Within DFT-LDA, FeTe (No. 194) (remark: doubtful) is found to have a unit cell volume of 71.12 Å³ and a number of atoms in the cell of 4. Nb2CoP (No. 11) was studied in r²SCAN, where its unit cell volume (Z = 2) equals 115.5 Å³ and its volume per atom equals 14.44 Å³. Within WC, Na2CaCl4 (No. 65) is found to have a unit cell volume (Z = 2) of 366.2 Å³. Within r2SCAN+rVV10, LaTaN2I2 (No. 10) is found to have a unit cell volume (Z = 2) of 277.9 Å³. AsOBr (No. 129) was studied in r2SCAN+D3(BJ), where its unit cell volume equals 105.0 Å³ and its number of formula units Z equals 2. Within r²SCAN, CdZrN2 (R-3m) is found to have a unit cell volume (hexagonal axes) of 154.6 Å³ and a number of atoms in the cell of 12. Cu2ZnSiS4 (No. 7) was studied in HSE12s, where its unit cell volume (16 atoms) equals 295.6 Å³. GdMo5O8 (No. 14) was studied in r2SCAN+U, where its unit cell volume equals 710.6 Å³, its number of formula units Z equals 4 and its volume per atom equals 12.69 Å³.